Computed values

Task: estimate the DFT (LDA) result for SnAuSb [F-43m].
Answer: νH 0.434, speed of sound (longitudinal, polycrystalline) 3.166 km/s, transverse elastic wave velocity in the polycrystal 1.077 km/s and ΘD (elastic) 124.2 K